orthorhombic gadolinium orthoaluminate | B3LYP | elastic tensor component C33: 377 GPa | elastic tensor component C44: 142 GPa | elastic tensor component C66: 157 GPa
AlInS2 (space group R-3m, no. 166) | DFT-PBEsol | elastic tensor component C33: 120.7 GPa | elastic tensor component C44: 14.61 GPa | νH: 0.322 | isotropic aggregate VP: 4.746 km s⁻¹ | transverse acoustic velocity vT in polycrystalline form: 2.431 km s⁻¹ | θD from elastic constants: 299.5 K
C4Si2VW (space group P3m1, no. 156) | DFT-PBEsol | elastic tensor component C33: 439.5 GPa | elastic tensor component C44: 66.20 GPa | νH: 0.312 | isotropic aggregate VP: 7.536 km s⁻¹ | transverse acoustic velocity vT in polycrystalline form: 3.937 km s⁻¹ | θD from elastic constants: 588.8 K
CsAuH3 (space group I4/mmm) | DFT-PBEsol | elastic tensor component C33: 24.35 GPa | elastic tensor component C44: 9.82 GPa | νH: 0.279 | isotropic aggregate VP: 2.024 km s⁻¹ | transverse acoustic velocity vT in polycrystalline form: 1.120 km s⁻¹ | θD from elastic constants: 143.5 K
AlSeTi (space group P4/nmm, no. 129) | DFT-PBEsol | elastic tensor component C33: 172.8 GPa | elastic tensor component C44: 56.00 GPa | νH: 0.322
Ba3FInO4 (space group I4/mcm, no. 140) | DFT-PBEsol | elastic tensor component C33: 143.1 GPa | elastic tensor component C44: 33.04 GPa | νH: 0.306 | isotropic aggregate VP: 4.340 km s⁻¹ | transverse acoustic velocity vT in polycrystalline form: 2.295 km s⁻¹ | θD from elastic constants: 293.5 K
Al2BaCu2Mg (space group P-3m1, no. 164) | hybrid DFT (HSE06) | elastic tensor component C33: 89.94 GPa | elastic tensor component C44: 22.55 GPa | νH: 0.248 | isotropic aggregate VP: 4.607 km s⁻¹ | transverse acoustic velocity vT in polycrystalline form: 2.666 km s⁻¹ | θD from elastic constants: 314.1 K
GaN2Nb4Si (space group P-6m2, no. 187) | DFT-PBEsol | elastic tensor component C33: 299.2 GPa | elastic tensor component C44: 157.8 GPa | νH: 0.303 | isotropic aggregate VP: 6.621 km s⁻¹ | transverse acoustic velocity vT in polycrystalline form: 3.517 km s⁻¹ | θD from elastic constants: 489.2 K